At the r2SCAN+rVV10 level, P63/mmc C(0001)/P-3m1 SnSe2(0001) shows a shortest interfacial contact distance of 3.50 Å and an interface dipole barrier of -0.888 eV.
At the SevenNet-l3i5 (machine-learned potential) level, aluminum orthoarsenate (Cmcm) shows a minimum optical phonon frequency ω_min at the Γ point (imaginary modes negative) of 157.3 cm-1.
According to r2SCAN+U, CaCrP2O7 (P-1) has a ΔE_hull of 26 meV/atom and a ρ of 3.32 g/cm^3.
At the HSE06 hybrid DFT level, CdZnIn4O8 (R3m) (+0.8% biaxial strain in the (0001) plane) shows a minimum optical phonon frequency ω_min at the Γ point (imaginary modes negative) of 79.19 cm-1.